Calculated properties

Compound	Space group	Functional	Result
tetragonal RaSiAs$_{2}$	No. 122	r2SCAN+rVV10	mean Ra Bader volume 31.5 Å³; mean Si Bader volume 14.9 Å³; mean As Bader volume 32.7 Å³
tetragonal cadmium zinc oxide CdZnO$_{2}$	No. 122	DFT (r2SCAN)	mean Cd Bader volume 16.8 Å³; mean Zn Bader volume 10.8 Å³; mean O Bader volume 13.8 Å³
tetragonal Sr-Rh-Ga compound SrRhGa$_{3}$	No. 107	DFT (r2SCAN)	mean Sr Bader volume 18.5 Å³; mean Rh Bader volume 23.8 Å³; mean Ga Bader volume 19.5 Å³
Fr4AmO5	C2	DFT (r2SCAN)	mean Fr Bader volume 38.8 Å³; mean Am Bader volume 16.9 Å³; mean O Bader volume 17.4 Å³
YScTeS	R3m	DFT (r2SCAN)	mean Y Bader volume 15.6 Å³; mean Sc Bader volume 12.9 Å³; mean Te Bader volume 36.6 Å³; mean S Bader volume 27.2 Å³
orthorhombic erbium palladium arsenide ErPdAs	No. 62	DFT (r2SCAN)	mean Er Bader volume 15.2 Å³; mean Pd Bader volume 19.2 Å³; mean As Bader volume 21.8 Å³
V2WRu9	R3m	DFT (r2SCAN)	mean V Bader volume 9.2 Å³; mean W Bader volume 12.9 Å³; mean Ru Bader volume 14.8 Å³
tetragonal Hf-Zr-Pt compound Hf$_{2}$ZrPt	No. 123	DFT (r2SCAN)	mean Hf Bader volume 18.4 Å³; mean Zr Bader volume 19.4 Å³; mean Pt Bader volume 24.5 Å³
NaPuSeS	R3m	DFT (r2SCAN)	mean Na Bader volume 9.7 Å³; mean Pu Bader volume 21.1 Å³; mean Se Bader volume 37.1 Å³; mean S Bader volume 33.6 Å³
orthorhombic La-Pd-Sn compound La$_{2}$PdSn	No. 38	DFT (r2SCAN)	mean La Bader volume 25.5 Å³; mean Pd Bader volume 31.5 Å³; mean Sn Bader volume 35.1 Å³
monoclinic silver magnesium tin selenide AgMgSn$_{2}$Se$_{4}$	No. 10	DFT (r2SCAN)	mean Ag Bader volume 19.7 Å³; mean Mg Bader volume 6.4 Å³; mean Sn Bader volume 21.6 Å³; mean Se Bader volume 29.9 Å³
rhombohedral Sc-Mg-Co compound Sc$_{3}$MgCo$_{8}$	No. 160	DFT (r2SCAN)	mean Sc Bader volume 10.7 Å³; mean Mg Bader volume 5.6 Å³; mean Co Bader volume 15.7 Å³
monoclinic Ag-Zn-In compound Ag$_{3}$ZnIn$_{2}$	No. 15	DFT (r2SCAN)	mean Ag Bader volume 19.5 Å³; mean Zn Bader volume 15.2 Å³; mean In Bader volume 20.2 Å³
monoclinic C$_{15}$H$_{14}$FNO$_{4}$	No. 7	r2SCAN+rVV10	mean C Bader volume 8.7 Å³; mean H Bader volume 6.2 Å³; mean O Bader volume 17.2 Å³; mean N Bader volume 10.8 Å³; mean F Bader volume 14.0 Å³
tetragonal lanthanum yttrium tin oxide La$_{2}$Y$_{4}$Sn$_{3}$O$_{2}$	No. 139	DFT (r2SCAN)	mean La Bader volume 26.3 Å³; mean Y Bader volume 16.5 Å³; mean Sn Bader volume 44.8 Å³; mean O Bader volume 15.2 Å³
La4 S2 Sb1 Sn1	P2/m, #10	r2SCAN+rVV10	mean La Bader volume 24.0 Å³; mean Sn Bader volume 42.0 Å³; mean Sb Bader volume 42.0 Å³; mean S Bader volume 30.7 Å³